compound, symmetry, case, method, remark, result
La4Ni3Ge, Pmm2, -, r2SCAN, -, shortest Ni–Ni bond length 2.42 Å; shortest Ni–Ge bond length 2.48 Å; shortest La–Ni bond length 2.72 Å
ZrICl2, Cmcm, -, HSE06, -, calculated VBM–CBM gap 0.88 eV
ordered Cd0.2Zn0.8O, I-4m2, -, r2SCAN, -, "valence-band hole effective mass within the ab plane 1.9 m0; c-axis hole mass mh,c 2.0 m0"
Ti3Pt3Si2Ge, P-6, -, MACE-MPA-0 (machine-learned potential), -, minimum optical phonon frequency ω_min at the Γ point (imaginary modes negative) 60.47 cm-1
manganese(II) carbodiimide, P6_3/mmc, -, r2SCAN-L, not the ground state, magnetic moment per atom 1.25 μB/atom
CuInTeS, I2_12_12_1, -, r2SCAN+rVV10, -, energy above hull (E_hull) 47 meV per atom; crystal binding energy relative to isolated atoms 3.53 eV per atom; volumetric mass density 5.58 g cm⁻³; SOC-corrected formation energy -0.432 eV per atom
YMg2Ge, P4/mmm, -, r2SCAN, -, N(EF) 0.31 per eV per atom
Ba2Bi2O5, Pnnm, -, r2SCAN+U, -, shear modulus of elasticity 28 GPa; tensile modulus 74 GPa
MgHgSn2P4, I-4, positive charge carriers (holes), HSE06 + SOC, -, thermopower S with 1e+18 carriers/cm³ at 300 K 517 uV/K; thermopower S with 1e+19 carriers/cm³ at 300 K 324 uV/K; thermopower S with 1e+20 carriers/cm³ at 300 K 155 uV/K; thermopower S with 1e+21 carriers/cm³ at 300 K 52 uV/K
Pb(111) on BeO(10−10) (wurtzite structure), -, -, r2SCAN+rVV10, this method failed a lab check: a work of adhesion's change between two substrates, "separation work 0.390 J m-2; effective work of adhesion min(W_sep, 2γ_metal) 0.388 J m-2"
MgPtPdAu, Pmmm, -, PET-OMAD-S (machine-learned potential), -, average volume per atom 15.4 Å³ per atom
antimonselite (antimony(III) selenide), -, "Zn at the Sb position (ZnSb), 4c lattice site at (0.03, 0.25, 0.17) in reduced coordinates", r2SCAN+rVV10 with HSE06 band edges, -, charge-state transition level (1-/1+) referenced to the VBM 0.32 eV; charge-state transition level (1-/1+) under the CBM 1.09 eV